First-principles data

According to DFT (PBEsol), ZnInF₆ [R3̄, No. 148] (sheared by +1.8% between the [0001] and [11̄00] axes) has a lowest ω_opt(Γ) (< 0 if imaginary) of 92.49 cm^-1.
At the DFT (PBEsol) level, HfPtNiCu [F4̄3m, No. 216] shows a lowest ω_opt(Γ) (< 0 if imaginary) of 126.3 cm^-1.
According to optB88-vdW, BaHgSe₂ [Pmc2₁, No. 26] has a formation energy per atom of -1.2 eV per atom.
According to DFT (PBEsol), ScAuO2 [P63/mmc] has a calculated minimum direct band gap of 1.896 eV.
According to r2SCAN meta-GGA, NiIrP₆ [Pn3̄, No. 201] has a compression modulus of 146 GPa.
According to HSE06 hybrid DFT, huntite-type yttrium gallium borate [R32, No. 155] has a calculated energy band gap of 6.8 eV.
At the r2SCAN+rVV10 level, La₅RhSb₂ [Pnma, No. 62] (remark: the magnetic order is undecided) shows a net magnetic moment μ of 0.0 μB per atom.
According to r2SCAN+U, α-sodium cobalt oxide has a volume of 9 Å3/atom.
According to r2SCAN + SOC, Sr₃TeSe₂ [P3̄m1, No. 164] has a thermoelectric power of the undoped crystal at 900 K of -574 μV K⁻¹.
At the DD-RSH-CAM level, Al2TeSe4 [I4/m] (-3% uniaxial strain along [110], other dimensions held) shows a calculated minimum direct band gap of 2.700 eV.
According to r2SCAN meta-GGA, Cr₆RuSi [Pm3̄, No. 200] has an average QTAIM charge of Cr of 0.40 e, an average QTAIM charge of Ru of -1.42 e and an average QTAIM charge of Si of -1.00 e.
At the r2SCAN meta-GGA level, ZrCr₂ [I4₁/amd, No. 141] shows a compression modulus of 82 GPa. Experimentally, ZrCr2 (C15, Fd-3m) has a bulk modulus of 162 GPa.
According to r2SCAN+rVV10, Li₂Sn₂S₃ [P1̄, No. 2] has a formation energy per atom of -0.9 eV per atom.
According to r2SCAN meta-GGA, Sc₆Sb₂Te₃Se [C2/m, No. 12] has a DOS at EF of 0.48 per eV per atom.
According to PBEsol+U, Na₅OsO₆ [C2/m, No. 12] has a static relative permittivity of 18.
At the r2SCAN meta-GGA level, ScFeBC [P4/nmm, No. 129] shows a highest zero-field quadrupole resonance frequency of the B nuclei of 0.995 MHz, an electric field gradient Vzz at C of -2.92 ×10²¹ V/m² and a η of the EFG at C of 0.00.
At the r2SCAN meta-GGA level, Na₃MnNp₃S₈ [R3̄m, No. 166] shows a volume of 24 Å3/atom.
At the r2SCAN+rVV10 shifted to the HSE06 gap level, TlIn₅S₆ [P2₁/m, No. 11] shows a refractive index in the long-wavelength limit of 2.73, an ion-clamped dielectric constant of 7.44, an index of refraction n for 589 nm light of 3.10, a long-wavelength Δn of 0.105, an optical anisotropy Δn (589 nm) of 0.433 and a threshold energy for direct absorption of 1 per micrometer of 2.06 eV.
According to r2SCAN meta-GGA, Ti₃Fe₄Zn [P4/mmm, No. 123] has an average atomic basin volume of titanium from Bader analysis of 10.3 Å3, an average atomic basin volume of iron from Bader analysis of 15.9 Å3 and an average atomic basin volume of zinc from Bader analysis of 13.3 Å3.
According to r2SCAN meta-GGA, Y3PdPt [P-1] has a formation energy per atom of -0.9 eV per atom.
According to r2SCAN meta-GGA, In₆TeO₁₂ [R3̄, No. 148] has a % change in a per 1% change in cell volume of 0.34 and a Δc/c0 in percent at a ΔV/V0 of 1% of 0.32.
At the EAM (force field) level, FePd6Ni2 [Fmmm] (+2.4% biaxial strain in the (001) plane) shows an E_strain of 6.117 meV/atom and an average of the two in-plane principal stresses (tension taken as positive) of 2.721 GPa.
According to r2SCAN shifted to the HSE06 gap, Ba5Y2Al2ZrO13 [P63/mmc] has a no(589 nm) of 1.88 and a refractive index at 589 nm for light polarized along c of 1.92.
At the r2SCAN+rVV10 level, TlSbP2S6 [P21] shows a Tl phonon band center of 41 cm^-1, a Sb phonon band center of 98 cm^-1, a P phonon band center of 404 cm^-1 and a S phonon band center of 232 cm^-1.
At the r2SCAN+U+rVV10 level, MoSiO₅ [P2₁2₁2₁, No. 19] shows a volume of 14 Å3/atom.
At the r2SCAN meta-GGA level, orthorhombic perovskite neodymium gallate shows a compression modulus of 187 GPa. Experimentally, it has a bulk modulus of 177 GPa (GdFeO3-type perovskite, isothermal, from high-pressure compression).
At the r2SCAN meta-GGA level, MgPt₇(SO₄)₈ [P1̄, No. 2] shows a volume of 14 Å3/atom.
According to r2SCAN+rVV10, La₂C [Cmce, No. 64] has a bare conduction-electron plasma energy Ep of 3.24 eV, a smallest principal value of unscreened ħω_p of 2.61 eV, a lowest plasmon energy of 11.58 eV, a solar absorptance at zero transmittance of 52 %, a visible light transmittance of a 10 nm film of 28 % and an energy width ΔE of the hyperbolic window of 0.00 eV.
According to HSE06 hybrid DFT, Sr3In2As4 [Pnnm] has a calculated direct gap Eg^dir of 0.80 eV and a calculated Eg (with SOC) of 0.72 eV.
At the r2SCAN meta-GGA level, InSn₄S₅ [I4/m, No. 87] shows a N_5s(EF) of In in states/(eV·In atom) of 0.53, a N_5p(EF) of In in states/(eV·In atom) of 0.080, a N_5s(EF) of Sn in states/(eV·Sn atom) of 0.023, a N_5p(EF) of Sn in states/(eV·Sn atom) of 0.080 and a N_3p(EF) of S in states/(eV·S atom) of 0.10.
According to r2SCAN meta-GGA, La2Pd6As [R-3m] has a plasma energy ħω_p of 3.44 eV, an RMS Fermi velocity of 3.79 ×10⁵ m/s, an interconnect figure of merit ρλ of 17.3 ×10⁻¹⁶ Ω m², a lowest plasma frequency ωp of 3.13 eV, a max. plasma freq. of 3.98 eV and a ρλ along the most favorable axis of 14.1 ×10⁻¹⁶ Ω m².
According to r2SCAN meta-GGA, La₃Al₄Ge₄ [C2/m, No. 12] has a formation energy per atom of -0.6 eV per atom.